Simulation summary

r2SCAN meta-GGA predicts that rhombohedral Li6Dy4S9 (space group R3m) has a unit cell volume (hexagonal axes) of 1170 Å³, a number of formula units Z of 3 and a volume per atom of 20.52 Å³.
revPBE gives monoclinic La3NaAu2O6 (space group C2/m) a unit cell volume of 492.2 Å³, a number of formula units Z of 2 and a volume per atom of 20.51 Å³.
PET-OMAD-S (machine-learned potential) gives orthorhombic ZrW3Si4 (space group Pmm2) (remark: doubtful: it relaxed to a cell whose proportions differ from the given one's by over 8%) a unit cell volume (8 atoms) of 124.0 Å³.
DFT-LDA gives orthorhombic ZrCoZn (space group Cmcm) a unit cell volume of 173.5 Å³ and a number of atoms in the cell of 12.
rVV10 predicts that rhombohedral Cu2TeI6 (space group R-3) has a unit cell volume (hexagonal axes) of 962.6 Å³, a number of formula units Z of 3 and a volume per atom of 35.65 Å³.
r2SCAN meta-GGA predicts that triclinic TlHg2PdF8 (space group P-1) has a unit cell volume (12 atoms) of 193.6 Å³.
PBE+U predicts that orthorhombic MnGeVO4 (space group I212121) has a unit cell volume (56 atoms) of 651.3 Å³.
r²SCAN+U+rVV10 gives monoclinic CsMnInI4 (space group P21/m) a unit cell volume (Z = 2) of 602.1 Å³.
vdW-DF2 gives TiTe2 (space group Fd-3m) a unit cell volume (48 atoms) of 1513 Å³.
DFT (PBEsol) gives monoclinic Li2YScSe2S2 (space group P2/m) a unit cell volume (8 atoms) of 158.4 Å³ and a volume per atom of 19.79 Å³.
LAK gives RuNi2Si6 (space group P-3m1) a unit cell volume of 124.5 Å³, a number of formula units Z of 1 and a volume per atom of 13.83 Å³.
HSE06 hybrid DFT gives monoclinic Ga2SeTe2 (space group Cc) a unit cell volume of 609.9 Å³ and a number of formula units Z of 4.